Calculated properties

AgAuPdSc (I$\bar{4}$m2) was studied in PET-MAD-S 1.6 (machine-learned potential) (remark: doubtful: it relaxed to a cell whose proportions differ from the given one's by over 8%), where its cell volume V equals 137.0 Å³, its number of atoms in the cell equals 8 and its volume per atom equals 17.12 Å³.
MoSnS$_{2}$Se$_{2}$ (P$\bar{6}$m2) was studied in r²SCAN+rVV10, where its unit cell volume equals 129.2 Å³, its number of atoms in the cell equals 6 and its volume per atom equals 21.53 Å³.